Simulation summary

Compound & Symmetry & Functional & Valence band edge splitting ΔE$_v$ between spin channels [eV] & Conduction band edge splitting ΔE$_c$ between spin channels [eV] \\
\hline
Mn$_{13}$Fe$_3$O$_{32}$ & C2/m & r2SCAN+U & 0.17 & 0.22 \\